With r²SCAN+rVV10, we obtain for amorphous silicon boron zirconium oxynitride (B/(Si+B+Zr) = 0.21, Zr/(Si+B+Zr) = 0.12, N/(N+O) = 0.09) (remark: a learned potential made the glass) a density of 2.502 g/cm³, a Young's modulus of 66.274 GPa, a mean coordination of the cations of 3.920, a mean bond length of 1.659 Å and a formation energy of -2.741 eV/atom.
Calculations on SrMgPt (space group #62) with r2SCAN meta-GGA yield a density of 7.07 g/cm³, an energy above competing phases of -35 meV/atom, a cohesive energy of 3.86 eV/atom and a states at Fermi level of 0.31 per eV per atom.
Calculations on 1T-VTe2 (space group #164) with rev-vdW-DF2 yield a density of 6.850 g/cm³, a mean distance to the nearest neighbour of 2.694 Å, a lattice constant a of 3.617 Å, a lattice constant c of 6.551 Å and a mean distance from V to its 6 nearest neighbours of 2.694 Å. In the lab, it shows a = 3.689, c = 6.405 Å (CdI2 type).
With r2SCAN meta-GGA, we obtain for Sr6PbGeO2 (space group #26) a density of 5.22 g/cm³, an energy above competing phases of 8 meV/atom and a cohesive energy of 3.93 eV/atom.
With r2SCAN meta-GGA, we obtain for La4AuTe3 (space group #65) a density of 7.04 g/cm³, an energy above competing phases of 15 meV/atom, a cohesive energy of 4.83 eV/atom and a states at Fermi level of 0.70 per eV per atom.
With r²SCAN+rVV10, we obtain for amorphous Te0.35Ge0.31Ga0.24Sb0.1 (remark: a learned potential made the glass) a density of 5.466 g/cm³, a Young's modulus of 42.703 GPa, a mean coordination of 3.447, a mean bond length of 2.631 Å and a formation energy of -0.051 eV/atom.
Calculations on TiZn4 (space group #166) with r2SCAN meta-GGA yield a density of 7.00 g/cm³, a cohesive energy of 2.18 eV/atom and a states at Fermi level of 0.463 per eV per atom.
Calculations on amorphous Ti0.71Nb0.24La0.05O2.1 with r²SCAN+rVV10 (remark: a learned potential made the glass) yield a density of 4.286 g/cm³, a Young's modulus of 111.204 GPa, a mean coordination of the cations of 5.778, a mean bond length of 1.993 Å and a formation energy of -3.213 eV/atom.
With r²SCAN+U, we obtain for ordered In0.5Ga0.5VO3 (space group #73) a density of 5.79 g/cm³ and an energy above competing phases of 43 meV/atom.
Calculations on amorphous Ge38As28Se34 with r²SCAN+rVV10 (remark: a learned potential made the glass) yield a density of 4.800 g/cm³, a Young's modulus of 33.446 GPa, a mean coordination of 3.047, a mean bond length of 2.459 Å and a formation energy of -0.041 eV/atom.
Calculations on MnAlSi (space group #129) with r2SCAN meta-GGA yield a density of 4.37 g/cm³, an energy above competing phases of 40 meV/atom, a cohesive energy of 4.11 eV/atom and a states at Fermi level of 0.30 per eV per atom.
Calculations on amorphous Fe55B35Ta10 with r2SCAN meta-GGA (remark: a learned potential made the glass) yield a density of 8.633 g/cm³ and a formation energy of -0.059 eV/atom.
Calculations on amorphous Ge0.39Te0.34Sb0.27 with r²SCAN+rVV10 (remark: a learned potential made the glass) yield a density of 5.748 g/cm³, a Young's modulus of 35.035 GPa, a mean coordination of 3.170, a mean bond length of 2.716 Å and a formation energy of 0.095 eV/atom.
With GGA-PBEsol, we obtain for FeGe2 (space group #123) a density of 7.89 g/cm³, an energy above competing phases of 58 meV/atom and a states at Fermi level of 0.42 per eV per atom. Experiment gives FeGe2 (tetragonal, I4/mcm) a density of 7.7 g/cm³.
Calculations on amorphous Zn0.71Ga0.15W0.14O1.35 with r²SCAN+rVV10 (remark: a learned potential made the glass) yield a density of 5.89 g/cm³.
With r²SCAN+rVV10, we obtain for amorphous HfZrOx (Hf:Zr = 56:44) (remark: a learned potential made the glass) a density of 7.72 g/cm³.